Calculated properties

Crystal	Symmetry	Method	Result
Ga5P2AsSb2	I-4m2, #119	PET-MAD-S 1.6 (machine-learned potential)	cell volume V 480.3 Å³; number of formula units Z 2
GaAlO3	R3c, #161	PET-OMat-S (machine-learned potential)	unit cell volume (hexagonal axes) 281.5 Å³; number of formula units Z 6